Simulation summary

- MoS₂ (P6̄m2): GW (G₀W₀@r²SCAN) calculated smallest direct gap 2.173 eV, median energy of the optical transitions 4.719 eV
- AlInPAs (Pmm2), uniaxial strain ∥ [001]: -1.5%: M05 calculated smallest direct gap 2.514 eV
- K4OBrI (I4mm): DFT-HSE06 calculated smallest direct gap 2.339 eV
- Sn3SiO8 (Immm): DFT-PBEsol calculated smallest direct gap 1.430 eV